Calculated properties

Within r2SCAN+U, the O–P antisite pair in CrVO4-type FePO4 (charge: 0) (remark: ends as another defect, in which an exchanged atom lies far from the site that it was given) is found to have a swap energy ΔE_swap for two nearby atoms of 10.98 eV.

Within r2SCAN, the Pt–W antisite pair in WPt2 (Immm, #71) (charge: 0) is found to have a swap energy ΔE_swap for two nearby atoms of 1.48 eV.

The Fe–Ge antisite pair in Y2FeIr4Ge3 (P-4m2, #115) (charge: 0) was studied in r2SCAN, where its swap energy ΔE_swap for two nearby atoms equals 0.60 eV.

Nb and O on each other's sites in alpha-NbO2 (I41/a) (charge: 0) was studied in r2SCAN (remark: ends as another defect, in which an exchanged atom lies far from the site that it was given), where its swap energy ΔE_swap for two nearby atoms equals 6.19 eV.